DFT results

1. Sc2Rh5Ir (Pbam): r2SCAN meta-GGA plasma frequency ωp 4.75 eV, square root of the mean-square Fermi velocity 3.78 ×10⁵ m/s, product of resistivity and mean free path 9.20 ×10⁻¹⁶ Ω m², lowest plasma frequency ωp 4.66 eV, largest principal plasma frequency 4.88 eV, best-axis ρλ 8.68 ×10⁻¹⁶ Ω m²
2. Sc2SbS5 (C2): r2SCAN+rVV10 volume 23 Å3/atom
3. face-centered cubic praseodymium: r2SCAN meta-GGA Pr 5d electron count per atom (filled states) 2.2, barycentre of the filled part of the Pr 5d band referenced to the Fermi energy -0.86 eV
4. Sc3AsP (Pmmn): r2SCAN meta-GGA Sc 3d electron count per atom (filled states) 1.9, barycentre of the filled part of the Sc 3d band referenced to the Fermi energy -2.16 eV, As 4s electron count per atom (filled states) 1.6, barycentre of the filled part of the As 4s band referenced to the Fermi energy -11.42 eV, As 4p electron count per atom (filled states) 4.1, barycentre of the filled part of the As 4p band referenced to the Fermi energy -3.40 eV
5. Li3TbY2S6 (C2/m): r2SCAN shifted to the HSE06 gap (remark: 4f levels left out) direct optical absorption onset E_onset at 1 μm⁻¹ 3.89 eV, calculated absorption onset relative to the band gap 1.02 eV, direct optical absorption onset E_onset at 10 μm⁻¹ 3.95 eV, α_dir(589 nm) 0.00 per μm, ideal solar cell efficiency η (thickness L = 0.5 μm, direct absorption) 0.1 %
6. La3Au4Si4 (Immm): r2SCAN meta-GGA ρλ along the worst axis 70.3 ×10⁻¹⁶ Ω m²
7. Sn3GeS2Se6 (P3m1), uniaxial strain ∥ [1-100]: -1.2%: SevenNet-0+D3(BJ) (machine-learned potential) (remark: without LO-TO splitting) top zone-centre optical mode 279 cm^-1
8. selenium (C2/m): vdW-DF2 lowest zone-center optical phonon frequency (negative if imaginary) 59.26 cm^-1
9. Ta2Au2C (R-3m): MACE-MPA-0 (machine-learned potential) ΔHf -0.4 eV/atom
10. Nb2Cu(101) surface (I4/mcm), 3.8 Å thin film: r2SCAN meta-GGA electronic density of states near the Fermi level (within about 0.2 eV) 0.963 states/eV per atom
11. CsBa5Ta4Nb2O18 (Pmmm): r2SCAN meta-GGA smallest principal plasma frequency ħω_p 2.81 eV, plasma frequency anisotropy ωp,mid/ωp,max along the principal axes 0.98, solar absorptance αs (flat surface) 41 %, light transmittance τv of a layer of thickness 10 nm under daylight illumination 97 %, negative of the ratio of the real to the imaginary part of the permittivity at 633 nm 2.14, R(633 nm) 65 %
12. Ta4Nb4Mo3 (C2/m): r2SCAN meta-GGA real relative permittivity (n² − k²) at 633 nm -2.6, optical dielectric constant (imaginary part, 633 nm) 23
13. Y2Ga7 (P-3m1): r2SCAN meta-GGA Y-site Vzz 0.51 ×10²¹ V/m², Y-site field-gradient asymmetry parameter 0.00
14. tetrapotassium hexaniobate (Pna2_1), r²SCAN-relaxed geometry: B3LYP calculated electronic band gap 4.7 eV; vs observed: band gap 3.4 eV (layered structure)
15. CrFeSi2 (Fm-3m): GGA-PBEsol ΔHf -0.3 eV/atom
16. SnTiSe4 (P-42c), P = 1.5 GPa: r2SCAN meta-GGA electronic density of states near the Fermi level (within about 0.4 eV) 0.168 states/eV per atom
17. Ca2NiN2 (I4/mmm): r2SCAN meta-GGA (remark: without LO-TO splitting) top zone-centre optical mode 761 cm^-1
18. AlRe3O12 (Ia-3): r2SCANh (remark: without LO-TO splitting) top zone-centre optical mode 1080 cm^-1
19. MgAu3B (Pm-3m): DFT-LDA (remark: without LO-TO splitting) top zone-centre optical mode 496 cm^-1
20. In6Sb2Se3S (Amm2): PET-OMAD-S (machine-learned potential) volume 25 Å3/atom
21. BaSbO2F (Cmcm): r2SCAN+SOC valence-band spin splitting 0.00 meV, linear-in-k valence-band spin-splitting parameter 0.00 eV Å, spin-orbit-induced spin splitting in the conduction band 0.00 meV, spin-splitting parameter α of the conduction band 0.00 eV Å
22. Sr2IrCu (R3m): r2SCAN+rVV10 ε2^inter(0.5 eV) 39, ε2^inter(0.75 eV) 45, ε2^inter(1 eV) 28, ε2^inter(1.25 eV) 16, ε2^inter(1.5 eV) 13, ε2^inter(2 eV) 11
23. Mg3Rh2P2 (Pbcm): r2SCAN meta-GGA density of states at the Fermi energy 0.29 per eV per atom
24. Sc2SnAs (Cmcm): r2SCAN meta-GGA volume 22 Å3/atom